| crystal | space group | method | result |
|---|---|---|---|
| zirconium tantalum carbide Zr4Ta9C11 | No. 2 | r²SCAN | unit cell volume 300.7 Å³; number of atoms in the cell 24 |
| Cr-Co compound Cr2Co3 | No. 139 | MEAM (force field) | cell volume 112.5 Å³; number of atoms in the cell 10 |
| S3 Se1 Zn4 | No. 8 | Stillinger-Weber (force field) | volume of the conventional unit cell 331.9 Å³; number of formula units Z 2; volume per atom 20.75 Å³ |
| CaAl2Si2-type BaCd2As2 | - | LDA | cell volume 129.0 Å³; number of formula units Z 1 |
| La-Pd-Zn compound LaPd4Zn | No. 216 | optB88-vdW | cell volume V (Z = 4) 450.0 Å³ |
| yttrium copper gallium germanide Y2Cu4GaGe3 | No. 115 | r²SCAN | unit-cell volume 166.4 Å³; number of atoms in the cell 10 |
| tin germanide SnGe5 | No. 119 | PET-MAD-S 1.6 (machine-learned potential) | unit cell volume (12 atoms) 299.9 Å³ |
| francium lead antimonide FrPbSb | No. 12 | r²SCAN | unit cell volume (Z = 4) 538.4 Å³; volume per atom 44.87 Å³ |
| V2WSi | P42/mmc | r²SCAN | unit cell volume 108.2 Å³; number of atoms in the cell 8 |
| lithium molybdenum oxide LiMoO3 | No. 161 | r²SCAN | volume of the conventional unit cell (hexagonal axes) 307.2 Å³; number of atoms in the cell 30 |
| Cu2Te | Fm-3m | LDA | cell volume V (Z = 4) 220.1 Å³; volume per atom 18.34 Å³ |
| strontium lanthanum silver phosphide SrLaAg2P2 | No. 164 | HSE06 | cell volume V 137.7 Å³; number of atoms in the cell 6; volume per atom 22.95 Å³ |